Calculated properties

Rb2Hg3Se2S2 (space group Pbcn), temperature: 300 by r2SCAN → lattice thermal conductivity along the c axis at 300 K (BTE, r2SCAN) 0.34 W/mK
ZnGa2GeN4 (space group Pmn21), temperature: 300 by r2SCAN → lattice thermal conductivity along the c axis at 300 K (BTE, r2SCAN) 94.57 W/mK
GaAlSi2As2 (space group P3m1), temperature: 300 by r2SCAN → lattice thermal conductivity along the c axis at 300 K (BTE, r2SCAN) 34.19 W/mK
Ag2InGaTe3Se (space group P1), temperature: 300 by r2SCAN → lattice thermal conductivity along the c axis at 300 K (BTE, r2SCAN) 1.15 W/mK